First-principles data

| crystal | symmetry | functional | result |
|---|---|---|---|
| SrPd2Si | Cmcm | r2SCAN | energy of formation -0.75 eV per atom |
| Ca6P2NS | P21/c | r2SCAN | energy of formation -1.36 eV per atom |
| RbNiIrCl6 | P312 | r²SCAN+U+rVV10 shifted to the HSE06 gap | onset of direct absorption at 1 per μm 3.68 eV; calculated onset above band gap 0.08 eV; onset of direct absorption at 10 per μm 4.00 eV; direct absorption at 589 nm 0.00 per μm; efficiency of an ideal solar cell 0.5 μm thick by direct absorption 0.6 % |
| HgZnSe2 | Cm | HSE06+SOC | undoped Seebeck coefficient (600 K) -533 μV/K; undoped Seebeck coefficient (900 K) -358 μV/K |